{"compound": "MnTeO2", "space_group": "R-3m", "method": "r2SCAN+U", "colour CIELAB (L*)": 82, "colour CIELAB (a*)": 0.00, "colour CIELAB (b*)": 5, "colour CIELAB (C*)": 5}
{"compound": "TiCuAl2", "space_group": "P4/mmm", "method": "r²SCAN", "colour CIELAB (L*)": 79, "colour CIELAB (a*)": 0.00, "colour CIELAB (b*)": -1, "colour CIELAB (C*)": 2}
{"compound": "Zr₃ZnAl₃Ge₂", "space_group": "#189", "method": "r²SCAN", "colour CIELAB (L*)": 77, "colour CIELAB (a*)": 1, "colour CIELAB (b*)": -3, "colour CIELAB (C*)": 3}